Formula; Space group; Case; Functional; Remark; Zero phonon line (electron capture at charge +4) [eV]; Relaxation energy (electron capture at charge +4) [eV]; Mean phonon energy (electron capture at charge +4) [meV]; Lower bound on the Huang Rhys factor (electron capture at charge +4); Classical barrier to nonradiative capture (electron capture at charge +4) [eV]; Emission peak if radiative (electron capture at charge +4) [eV]
S3SnZr; Pnma, #62; interstitial Zr; r2SCAN+rVV10 with HSE06 band edges; further charges may be stable; 0.86; 0.31; 25; 12.7; 0.24; 0.55